Computed values

compound & space group & theory & remark & alloy formation enthalpy from the P-62m parent compounds TaWSi and TaWGe [meV/atom] \\
\hline
hexagonal Ta$_{3}$W$_{3}$SiGe$_{2}$ & P-6 & AM05 & doubtful: it includes the strain energy of another functional's geometry & 20.04 \\